Simulation summary

r²SCAN predicts that La3Au2Al4 in C2/m, monoclinic has a number of 3p electrons per aluminum atom in filled states of 2.2 and a normalized first moment of the occupied Al 3p projected density of states about E_F of -2.22 eV.
r2SCAN+rVV10 predicts that SrLa3Bi4 in P2/c, monoclinic has an intraband plasma frequency of 2.33 eV, a root-mean-square Fermi velocity of 3.51 ×10⁵ m/s, a ρ·λ of 35.3 ×10⁻¹⁶ Ω m², a lowest plasma frequency ω_p of 2.18 eV, an ω_p,max of 2.45 eV and a resistivity–mean free path product along the best axis of 32.4 ×10⁻¹⁶ Ω m².
r²SCAN gives ScNb3In2C2 in P3m1 an average interband contribution to Im(ε) in the 800–2500 nm range of 36.
PET-OMAD-S (machine-learned potential) gives Sc4AsS4 in C2/m a minimum optical phonon frequency ω_min at the Γ point (imaginary modes negative) of 122.0 cm⁻¹.
r2SCAN+rVV10 predicts that C14H18Ag2I4N2 in P-1, triclinic has an electron density-of-states effective mass of 4.4 m0, a CB effective density of states at 300 K of 2.3e+20 cm⁻³, a CB1–CB2 separation of 0.17 eV, an effective mass of holes of 2.6 m0, a hole DOS mass m_dh of 3.8 m0 and a 300 K effective density of valence-band states N_V of 1.9e+20 cm⁻³.
HSE06 predicts that CuHgMn2O6 in P-1, triclinic (temperature: 300, grain: 20) has a τ_4ph⁻¹/τ_tot⁻¹ for heat-carrying phonons at T = 300 K (HSE06, Boltzmann equation) of 8.5 % and a thermal-conductivity-weighted median phonon mean free path at 300 K from HSE06 BTE calculations of 17.5 nm.
r2SCAN+U gives V3O4F2 in Pmn21, orthorhombic a saturation magnetic polarisation J_s of 0.61 T.
r²SCAN gives MgP6N12H4 in Cmce, orthorhombic a closest N–H contact distance of 1.02 Å, a closest P–N contact distance of 1.59 Å and a closest Mg–N contact distance of 2.24 Å.
GGA-PBEsol predicts that a neutral C interstitial in Hf2Pt9Pd in P4/mmm (24-atom cell, from the pure elements) (remark: doubtful) has a formation enthalpy of 1.1 eV.
r²SCAN predicts that PtAu2In4 in P-1, triclinic has an intraband plasma frequency of 6.25 eV, a root-mean-square Fermi velocity of 9.68 ×10⁵ m/s, a ρ·λ of 12.8 ×10⁻¹⁶ Ω m², a lowest plasma frequency ω_p of 5.23 eV, an ω_p,max of 7.12 eV and a resistivity–mean free path product along the best axis of 10.4 ×10⁻¹⁶ Ω m².
r²SCAN gives a Si dopant on an Al site in melt-quenched amorphous Al–O (40 at.% Al and 60 at.% O) (average over sites) (remark: the same calculation in HSE06 failed its lab check; a learned potential made the glass) a (+/0) charge transition level above the VBM of 4.31 eV, a (0/-) charge transition level above the VBM of 3.47 eV and a (+/-) charge transition level above the VBM of 3.89 eV.
r2SCAN+rVV10 gives NaBBr3 in P21/c a calculated band-gap energy of 4.8 eV.
r2SCAN+rVV10 predicts that Sc8Te3 in C2/m, monoclinic (remark: the magnetic order is undecided) has a max. atomic moment of 0.14 Bohr magnetons, a saturation magnetic polarisation J_s of 0.01 T, a magnitude of the spin polarisation P at the Fermi energy of 6 % and a FM stabilisation energy against the most favourable competing order of 2 meV per magnetic atom.
r²SCAN predicts that platinum diantimonide in Pnnm, orthorhombic has an intraband plasma frequency of 2.85 eV, a root-mean-square Fermi velocity of 6.81 ×10⁵ m/s, a ρ·λ of 42.6 ×10⁻¹⁶ Ω m², a lowest plasma frequency ω_p of 2.52 eV, an ω_p,max of 3.22 eV and a resistivity–mean free path product along the best axis of 34.7 ×10⁻¹⁶ Ω m².
r²SCAN gives ZrNi4Ga2Al in R-3m, rhombohedral a density of states at the Fermi energy of 0.60 per eV per atom.
r2SCAN+rVV10 gives La8NSe4S3 in R-3m, rhombohedral an optical dielectric constant (real part, 633 nm) of -1.9 and an absorptive part ε_2 of the complex permittivity for 633 nm light of 2.3.